DFT (PBE) predicts that LaUSe₂ (space group #166) has a net magnetic moment of 0.00 μB per formula unit.

vdW-DF3-opt2 predicts that P₂Se₂S (space group #36) has a total magnetic moment of 0.00 μB per formula unit.

HSE06 hybrid DFT gives fluorite ceria a net magnetic moment of 0.00 μB per formula unit.

r2SCAN+rVV10 gives TaSCl₂ (space group #12) a magnetic moment per formula unit of 0.00 μB.

r2SCAN meta-GGA predicts that Y₂MgSn (space group #123) has a total spin moment of 0.00 μB/formula unit.

revPBE0 predicts that RbFeO₆I (space group #149) has a net moment of 2.00 μB/formula unit.

r2SCAN meta-GGA predicts that GaAl (space group #63) has a total spin moment of 0.00 μB per formula unit.

r2SCAN meta-GGA predicts that Cr₂RhPt₂ (space group #139) has a M_tot per f.u. of 0.00 Bohr magnetons.

r2SCAN meta-GGA gives FeIrAs₄ (space group #10) a M_tot per f.u. of 0.00 Bohr magnetons.

r2SCAN+rVV10 gives AgTe₂ (space group #205) a magnetic moment of 0.00 μB per formula unit.

revPBE predicts that La₅Si₃ (space group #140) has a net moment of 0.00 μB/formula unit.

r2SCAN meta-GGA gives Li2AuAs (space group F-43m) a net moment per formula unit of 0.00 μB.